Calculated properties

At the PBEsol level, Cd4Se3Te (space group R3m, rhombohedral) shows a volume of the conventional unit cell (hexagonal axes) of 709.6 Å³, a number of formula units Z of 3 and a volume per atom of 29.57 Å³.
At the SevenNet-0 (machine-learned potential) level, SrCaAu2Al2 (space group P-3m1, trigonal) shows a volume of the conventional unit cell of 145.5 Å³ and a number of atoms in the cell of 6.